According to r²SCAN, double perovskite Eu2IrMgO6 has an elastic constant (C44) of 82.1 GPa, an elastic constant (C55) of 69.2 GPa, an elastic constant (C66) of 67.7 GPa, an elastic constant (C15) of 5.4 GPa, an elastic constant (C25) of 5.1 GPa and an elastic constant (C35) of -6.2 GPa.
According to r²SCAN, As8Fe3Pt (No. 10) has an elastic constant (C46) of -6.8 GPa.
According to r²SCAN, LiO8 (No. 166) has an elastic constant (C11) of 31.6 GPa, an elastic constant (C12) of 11.8 GPa, an elastic constant (C13) of 9.5 GPa, an elastic constant (C33) of 52.4 GPa, an elastic constant (C44) of 9.8 GPa and an elastic constant (C14) of -0.3 GPa.
At the r²SCAN level, In2PdSn4Sr2 (No. 139) shows an elastic constant (C11) of 62.9 GPa, an elastic constant (C12) of 51.1 GPa, an elastic constant (C13) of 38.3 GPa, an elastic constant (C33) of 82.7 GPa, an elastic constant (C44) of 13.3 GPa and an elastic constant (C66) of 12.8 GPa.
According to r²SCAN, AuNbZn2 (No. 123) has an elastic constant (C11) of 228 GPa, an elastic constant (C12) of 99.7 GPa, an elastic constant (C13) of 126 GPa, an elastic constant (C33) of 170 GPa, an elastic constant (C44) of 83.5 GPa and an elastic constant (C66) of 29.7 GPa.
At the r²SCAN level, Cr6C3N (C2/m) shows an elastic constant (C44) of 156 GPa, an elastic constant (C55) of 104 GPa, an elastic constant (C66) of 188 GPa, an elastic constant (C15) of 11.0 GPa, an elastic constant (C25) of -30.3 GPa and an elastic constant (C35) of 57.2 GPa.
At the r²SCAN level, GaSb2Ti6 (No. 189) shows an elastic constant (C11) of 216 GPa, an elastic constant (C12) of 92.1 GPa, an elastic constant (C13) of 89.6 GPa, an elastic constant (C33) of 139 GPa and an elastic constant (C44) of 68.6 GPa.
At the r²SCAN+rVV10 level, C28H16Cd2N4O8 (No. 2) shows an elastic constant (C44) of 9.5 GPa, an elastic constant (C55) of 7.7 GPa, an elastic constant (C66) of 32.9 GPa, an elastic constant (C14) of -16.0 GPa, an elastic constant (C15) of 9.5 GPa and an elastic constant (C16) of -13.2 GPa.
At the r²SCAN+rVV10 level, Ba6N2P (No. 12) shows an elastic constant (C11) of 25.0 GPa, an elastic constant (C12) of 6.3 GPa, an elastic constant (C13) of 13.5 GPa, an elastic constant (C22) of 37.9 GPa, an elastic constant (C23) of 14.1 GPa and an elastic constant (C33) of 31.2 GPa.
According to r²SCAN+U, MnNiO4Zn (No. 91) has an elastic constant (C11) of 305 GPa, an elastic constant (C12) of 117 GPa, an elastic constant (C13) of 155 GPa, an elastic constant (C33) of 252 GPa, an elastic constant (C44) of 92.7 GPa and an elastic constant (C66) of 55.3 GPa.
At the r²SCAN level, Ca3Mn3N5 (P-1) shows an elastic constant (C44) of 51.2 GPa, an elastic constant (C55) of 49.3 GPa, an elastic constant (C66) of 56.0 GPa, an elastic constant (C14) of -8.0 GPa, an elastic constant (C15) of -3.6 GPa and an elastic constant (C16) of -12.9 GPa.
At the r²SCAN level, polydymite (Ni3S4) shows an elastic constant (C11) of 168 GPa, an elastic constant (C12) of 68.0 GPa and an elastic constant (C44) of 52.2 GPa.
At the r²SCAN level, Al4O3Zr9 (No. 194) shows an elastic constant (C11) of 255 GPa, an elastic constant (C12) of 89.4 GPa, an elastic constant (C13) of 73.0 GPa, an elastic constant (C33) of 274 GPa and an elastic constant (C44) of 66.4 GPa.
According to r²SCAN, NPtZr3 (No. 63) has an elastic constant (C44) of 73.8 GPa, an elastic constant (C55) of 102 GPa and an elastic constant (C66) of 91.7 GPa.
At the r²SCAN level, NbO9P3 (No. 9) shows an elastic constant (C46) of 12.5 GPa.
According to r²SCAN, TiPt9In2 (P4/mmm) has an elastic constant (C11) of 316 GPa, an elastic constant (C12) of 188 GPa, an elastic constant (C13) of 187 GPa, an elastic constant (C33) of 309 GPa, an elastic constant (C44) of 93.1 GPa and an elastic constant (C66) of 101 GPa.
At the r²SCAN level, Au2S (No. 224) shows an elastic constant (C11) of 82.6 GPa, an elastic constant (C12) of 75.9 GPa and an elastic constant (C44) of 5.9 GPa.
At the r²SCAN+rVV10 level, Ag2CdSe2SiTe2 (No. 42) shows an elastic constant (C11) of 70.3 GPa, an elastic constant (C12) of 34.5 GPa, an elastic constant (C13) of 44.2 GPa, an elastic constant (C22) of 80.9 GPa, an elastic constant (C23) of 46.0 GPa and an elastic constant (C33) of 62.7 GPa.
According to r²SCAN, MoPt2Rh2 (No. 12) has an elastic constant (C44) of 180 GPa, an elastic constant (C55) of 123 GPa, an elastic constant (C66) of 161 GPa, an elastic constant (C15) of 32.3 GPa, an elastic constant (C25) of 1.9 GPa and an elastic constant (C35) of -31.9 GPa.
According to r²SCAN, Fe2Ni3Pt2 (No. 12) has an elastic constant (C46) of 3.5 GPa.
At the r²SCAN+rVV10 level, La4PtSe3 (Cmmm) shows an elastic constant (C11) of 114 GPa, an elastic constant (C12) of 34.1 GPa, an elastic constant (C13) of 70.5 GPa, an elastic constant (C22) of 128 GPa, an elastic constant (C23) of 33.2 GPa and an elastic constant (C33) of 120 GPa.
At the r²SCAN+rVV10 level, Cd3Se2Te (No. 43) shows an elastic constant (C44) of 21.0 GPa, an elastic constant (C55) of 21.0 GPa and an elastic constant (C66) of 7.9 GPa.
At the r²SCAN level, VPd3Cu2 (P4/mmm) shows an elastic constant (C11) of 247 GPa, an elastic constant (C12) of 104 GPa, an elastic constant (C13) of 157 GPa, an elastic constant (C33) of 200 GPa, an elastic constant (C44) of 104 GPa and an elastic constant (C66) of 50.8 GPa.
According to r²SCAN, Al3CrZr2 (No. 194) has an elastic constant (C11) of 228 GPa, an elastic constant (C12) of 55.5 GPa, an elastic constant (C13) of 60.7 GPa, an elastic constant (C33) of 232 GPa and an elastic constant (C44) of 96.2 GPa.